Calculated properties

With r2SCAN+SOC, we obtain for CuLaON [P4/nmm, No. 129] an orbital moment of Cu for c-axis magnetisation of 0.056 μB, an orbital moment μ_L of Cu for spins parallel to the a axis of 0.018 μB and an orbital moment μ_L of N for spins parallel to the a axis of -0.001 μB.
Calculations on VMnSi4 (vanadium manganese silicide) [C2/m, No. 12] with r2SCAN+SOC yield a V orbital moment for magnetization along the b axis of -0.004 μB.
With r2SCAN+SOC, we obtain for LiAc3Mn2O9 (lithium actinium manganese oxide) [P-3m1, No. 164] an orbital moment of Mn for c-axis magnetisation of -0.009 μB and an orbital moment μ_L of Mn for spins parallel to the a axis of -0.008 μB.
Calculations on Mn2Pt6B (manganese platinum boride) [Fm-3m, No. 225] with r2SCAN+SOC yield an orbital moment μ_L of Mn for spins parallel to the a axis of 0.011 μB and an orbital moment μ_L of Pt for spins parallel to the a axis of 0.011 μB.
Calculations on intermetallic Hf2Co3Ir [R-3m, No. 166] with r2SCAN+SOC yield an orbital moment of Co for c-axis magnetisation of 0.077 μB and an orbital moment μ_L of Co for spins parallel to the a axis of 0.100 μB.
With r2SCAN+SOC, we obtain for intermetallic Mn2Pd2PtAu2 [C2/m, No. 12] a Pd orbital moment for magnetization along the b axis of 0.010 μB.
Calculations on intermetallic Y2NiRu [Fm-3m, No. 225] with r2SCAN+SOC yield an orbital moment μ_L of Y for spins parallel to the a axis of -0.002 μB, an orbital moment μ_L of Ni for spins parallel to the a axis of 0.037 μB and an orbital moment μ_L of Ru for spins parallel to the a axis of 0.011 μB.
Calculations on Ta6CrAl [Pm-3] with r2SCAN+SOC yield an orbital moment μ_L of Ta for spins parallel to the a axis of -0.021 μB, an orbital moment μ_L of Cr for spins parallel to the a axis of -0.109 μB and an orbital moment μ_L of Al for spins parallel to the a axis of 0.003 μB.